According to DFT (r2SCAN), ZnMgCd4Se5Te (Cm, no. 8) (-3% biaxial strain in the (001) plane) has a cell volume per atom of 28 Å³/atom.

At the hybrid DFT (HSE06) level, the Sr-La-Ru compound SrLaRu (Cmcm, no. 63) shows a calculated energy band gap of 0.0 eV.

At the rev-vdW-DF2 level, Sc4ZrPd5 (P4/mmm) shows a calculated energy band gap of 0.0 eV.

According to r2SCAN with HSE06 band edges, V_O in Sr2TiO9P2 (Cc, no. 9) (site 4a at 0.0 0.21 0.0) (remark: further charges may be stable) has a trap level E_t − E_v (2+/+) of 3.33 eV and a trap depth E_c − E_t (2+/+) of 1.21 eV.

According to DFT (r2SCAN), La2Ni4AlSi3 (P-4m2) has a CIELAB lightness L* of 74, a CIE 1976 a* coordinate of 0.00, a CIELAB b* of 4 and a chroma (C*_ab) of 4.

At the HSE06 + spin-orbit coupling level, free carriers (electrons) in Pb4SeBr6 (Imm2, no. 44) shows a Seebeck coefficient α for a doping density of 1e+18/cm³ at 600 K of -563 μV K⁻¹, a Seebeck coefficient α for a doping density of 1e+19/cm³ at 600 K of -367 μV K⁻¹, a Seebeck coefficient α for a doping density of 1e+20/cm³ at 600 K of -189 μV K⁻¹ and a Seebeck coefficient α for a doping density of 1e+21/cm³ at 600 K of -52 μV K⁻¹.

At the DFT (PBEsol) level, Ge_i^0 in Zn4Rh2GeSi (P-6m2, no. 187) (32-atom cell, from the pure elements) shows a defect formation enthalpy ΔH_f of 1.6 eV.

At the r2SCAN+U level, NiMnP2O8 (R3, no. 146) shows an electron DOS mass m_de of 5.7 mₑ, an effective density of states at the conduction band edge at 300 K of 3.4e+20 per cm³, an energy of the next same-spin conduction band above the lowest conduction band of 0.00 eV, a ΔE from CBM to opposite-spin CBM of 0.09 eV, an effective mass of a hole (m*_h) of 17 mₑ and a density of states effective mass of holes of 12 mₑ.

At the r2SCAN+rVV10 level, C7H8FNO2S (P21/c, no. 14) shows an E above hull of 271 meV per atom, an atomization energy per atom of 4.69 eV atom⁻¹ and a D_calc of 1.60 g/cc.

At the r2SCAN+U level, SrNiS2O8 (R-3, no. 148) shows an E above hull of 23 meV per atom and a D_calc of 4.04 g/cc.

At the r2SCAN+rVV10 shifted to the HSE06 gap level, C6H6NO8PrS (P-1, no. 2) shows a RI at 589 nm (vibration direction 19° from a) of 1.62, a refractive index at 589 nm in a direction 6° from the b axis of 1.81 and a n(589 nm) at 20° from c of 2.03.

At the r2SCAN+U level, Tl3ZnMn2F9 (thallium zinc manganese fluoride) (P-3m1, no. 164) shows an effective mass of electrons of 0.50 mₑ.

At the DFT (r2SCAN) level, Hf2ZrIr (P4/mmm) shows a Fermi-level density of states g(E_F) in the presence of SOC of 0.81 per eV per atom and a spin-orbit-corrected cohesive energy E_coh of 6.52 eV atom⁻¹.

According to r2SCAN+rVV10, amorphous As5S50Te45 (remark: a learned potential made the glass; its conductivities tend to be high) has a minimum thermal conductivity at 300 K (Cahill-Pohl model) of 0.26 W m⁻¹ K⁻¹, a Cahill-Pohl minimum thermal conductivity at high temperature of 0.27 W m⁻¹ K⁻¹, a longitudinal sound speed c_L of 2.28 km/s and a v_T of 1.20 km/s.

According to hybrid DFT (HSE06), F vacancy in CaF2 (Fm-3m) has a trap level E_t − E_v (+/0) of 7.61 eV, a trap depth E_c − E_t (+/0) of 1.84 eV, a trap level E_t − E_v (0/-) of 8.55 eV and a trap depth E_c − E_t (0/-) of 0.90 eV.

At the DSH level, wurtzite AlP (P63mc) shows a calculated energy band gap of 2.8 eV. When AlP (zincblende, F-43m) is measured, the band gap is 2.45 eV (298 K, indirect).

At the DFT (r2SCAN) level, Th2CuAgP2O2 (P-4m2) shows a D_calc of 9.115 g/cc, an average nearest-neighbor distance of 2.466 angstrom, a lattice parameter a of 3.935 angstrom, a c-axis length of 8.583 angstrom and a mean interatomic distance between phosphorus and its 4 nearest neighbouring atoms of 2.535 angstrom.

According to DFT (r2SCAN), the Ca-Mg-Ir compound CaMgIr (P-62m, no. 189) has a bulk resistivity times mean free path along the axis where the product is largest of 23.7 ×10⁻¹⁶ Ω m².

According to r2SCAN+rVV10, CuAgRb2Br4Cl2 (I4/mmm, no. 139) has a cell volume per atom of 27 Å³/atom.

According to r2SCAN+rVV10, AgInGa2Cl8 (P-3) has an effective mass of electrons of 0.68 mₑ.

According to DFT (PBEsol), Mg2GaIn3O8 (magnesium gallium indium oxide) (R3m, no. 160) has a cell volume per atom of 12 Å³/atom.

At the DFT (r2SCAN) level, BaRh3Ge2 (barium rhodium germanide) (Imma, no. 74) shows a Fermi-level DOS projected onto Ba 5d orbitals (per eV per Ba atom) of 0.11, a Fermi-level DOS projected onto Rh 4d orbitals (per eV per Rh atom) of 0.34, a Fermi-level DOS projected onto Ge 4s orbitals (per eV per Ge atom) of 0.022 and a Fermi-level DOS projected onto Ge 4p orbitals (per eV per Ge atom) of 0.25.

At the hybrid DFT (HSE06) level, Te on Zn's site in Zn3Te2Se (Cc) (site 4a at 0.03 0.42 0.02) shows a trap level E_t − E_v (-/2-) of 1.66 eV and a trap depth E_c − E_t (-/2-) of 0.57 eV.

According to DFT (r2SCAN), the Sc-Ni-Ir-Zn compound ScNiIrZn (Pmmm, no. 47) has an ε_2^inter(0.5 eV) of 15, an ε_2^inter(0.75 eV) of 30, an ε_2^inter(1 eV) of 46, an ε_2^inter(1.25 eV) of 55, an ε_2^inter(1.5 eV) of 46 and an ε_2^inter(2 eV) of 31.